Co₂PtSi₅Ti [No. 156] | PET-OMat-S (machine-learned potential) | frequency of the lowest Γ-point optical mode (negative values denote imaginary frequencies): 78.68 1/cm
Mo2GaC [C2/m] | HSE06 hybrid DFT | frequency of the lowest Γ-point optical mode (negative values denote imaginary frequencies): 57.34 1/cm
Na3H2At [I4/mmm], +2% biaxial strain in the (001) plane | DFT (PBEsol) | frequency of the lowest Γ-point optical mode (negative values denote imaginary frequencies): 61.62 1/cm | orientationally averaged electronic relative permittivity εr,∞: 3.821 | long-wavelength index of refraction (isotropic average): 1.955 | optical anisotropy Δn (ne − no): 0.017
chalcopyrite zinc silicon nitride, (110) in-plane biaxial strain of +2% | HISS | frequency of the lowest Γ-point optical mode (negative values denote imaginary frequencies): 186.6 1/cm
AlLu₂O₆Y [No. 148], in the La₂YAlO₆ lattice | DFT (PBEsol) | frequency of the lowest Γ-point optical mode (negative values denote imaginary frequencies): 121.9 1/cm
NaAg4Cl5 [I4/mmm], +0.75% uniaxial strain along [001] | r2SCAN meta-GGA | frequency of the lowest Γ-point optical mode (negative values denote imaginary frequencies): 23.70 1/cm
AsP [No. 164] | HSE06+D3(BJ) | frequency of the lowest Γ-point optical mode (negative values denote imaginary frequencies): 52.75 1/cm
AgCuGeS₄Zn [No. 82] | r2SCAN meta-GGA | frequency of the lowest Γ-point optical mode (negative values denote imaginary frequencies): 57.82 1/cm
S₂SeTe₂Zn₅ [No. 8], +2% biaxial (001) strain at constant perpendicular cell length | HSE06 hybrid DFT | frequency of the lowest Γ-point optical mode (negative values denote imaginary frequencies): 54.90 1/cm
GeSiSnSr₂ [No. 6] | r2SCAN meta-GGA | frequency of the lowest Γ-point optical mode (negative values denote imaginary frequencies): 72.48 1/cm
Cd2Si2AsP3 [C2] | r2SCAN meta-GGA | frequency of the lowest Γ-point optical mode (negative values denote imaginary frequencies): 63.68 1/cm
galena (lead sulfide), (111) in-plane biaxial strain of -2% | WC | frequency of the lowest Γ-point optical mode (negative values denote imaginary frequencies): 89.99 1/cm
ZrTa7 [P4/mmm] | DFT (PBEsol) | frequency of the lowest Γ-point optical mode (negative values denote imaginary frequencies): 71.13 1/cm
Hg2Cd3S4Se [R3m] | r2SCAN meta-GGA | frequency of the lowest Γ-point optical mode (negative values denote imaginary frequencies): 19.21 1/cm
BeO [P42/mnm], +3% uniaxial strain along [100] | DFT (PBEsol) | frequency of the lowest Γ-point optical mode (negative values denote imaginary frequencies): 189.5 1/cm | orientationally averaged electronic relative permittivity εr,∞: 3.054 | long-wavelength index of refraction (isotropic average): 1.748; vs experimental value: unstrained BeO (alpha, P63mc): electronic permittivity = 3 (300 K, approximate); unstrained BeO (phase not stated): refractive index = 1.73 (at 589 nm, single value)
NZr₂ [No. 164] | MACE-MPA-0 (machine-learned potential) | frequency of the lowest Γ-point optical mode (negative values denote imaginary frequencies): 129.2 1/cm
IrRhTaZn [No. 119] | DFT (PBEsol) | frequency of the lowest Γ-point optical mode (negative values denote imaginary frequencies): 133.9 1/cm
AgPdRhZr [No. 47] | HSE12 | frequency of the lowest Γ-point optical mode (negative values denote imaginary frequencies): 116.6 1/cm
Cd₂PbSe₃ [No. 44], in the PbCd₂S₃ lattice | r2SCAN meta-GGA | frequency of the lowest Γ-point optical mode (negative values denote imaginary frequencies): -35.63 1/cm | orientationally averaged electronic relative permittivity εr,∞: 6.900 | long-wavelength index of refraction (isotropic average): 2.627
ClF₆Na [No. 148] | PBEsol+D3(BJ) | frequency of the lowest Γ-point optical mode (negative values denote imaginary frequencies): -44.45 1/cm
AlAsO4 [P21] | r2SCAN meta-GGA | frequency of the lowest Γ-point optical mode (negative values denote imaginary frequencies): 14.15 1/cm
Cd₂Mg₂Se₅Zn [No. 160] | PET-MAD-S 1.6 (machine-learned potential) | frequency of the lowest Γ-point optical mode (negative values denote imaginary frequencies): 28.37 1/cm
Cs2SrH4 [I4/mmm] | WC | frequency of the lowest Γ-point optical mode (negative values denote imaginary frequencies): 43.32 1/cm
Ga5P4Sb [Cm], on the lattice of Ga5As4Sb | DFT (PBEsol) | frequency of the lowest Γ-point optical mode (negative values denote imaginary frequencies): 61.64 1/cm
GaAl2N3 [P63mc], at 4 GPa | r2SCAN meta-GGA | frequency of the lowest Γ-point optical mode (negative values denote imaginary frequencies): 83.24 1/cm | direction-averaged lattice contribution to the thermal conductivity at room temperature: 178.3 W/m-K | lattice thermal conductivity perpendicular to the c axis at room temperature: 214.9 W/m-K | lattice thermal conductivity parallel to c (300 K): 105.1 W/m-K | Tr(κL)/3 at room temperature with zero isotopic mass variance: 188.1 W/m-K
ZrRuTe [F-43m] | WC | frequency of the lowest Γ-point optical mode (negative values denote imaginary frequencies): 189.3 1/cm
Ni₂Si₂Sr [No. 139], (001) in-plane biaxial strain of -2.4% | HSE06 hybrid DFT | frequency of the lowest Γ-point optical mode (negative values denote imaginary frequencies): 119.0 1/cm
In2Ga2S5Se [C2] | PET-OMat-S+D3(BJ) (machine-learned potential) | frequency of the lowest Γ-point optical mode (negative values denote imaginary frequencies): 51.14 1/cm
zirconium silicate [No. 141], (110) in-plane biaxial strain of +3% | DFT (PBEsol) | frequency of the lowest Γ-point optical mode (negative values denote imaginary frequencies): 145.7 1/cm | orientationally averaged electronic relative permittivity εr,∞: 4.263 | long-wavelength index of refraction (isotropic average): 2.065; vs experimental value: unstrained ZrSiO4 (zircon, I41/amd): electronic permittivity = 3.84 (above 10^12 Hz), refractive index = 1.923 (at 589.3 nm, 293 K)
cesium hexafluoroarsenate [No. 166] | PET-OMAD-S+D3(BJ) (machine-learned potential) | frequency of the lowest Γ-point optical mode (negative values denote imaginary frequencies): 13.83 1/cm
OSb₂TiZr [No. 12] | r2SCAN meta-GGA | frequency of the lowest Γ-point optical mode (negative values denote imaginary frequencies): 45.40 1/cm
AsGaIn₃Sb₃ [No. 6] | DFT (PBEsol) | frequency of the lowest Γ-point optical mode (negative values denote imaginary frequencies): 28.24 1/cm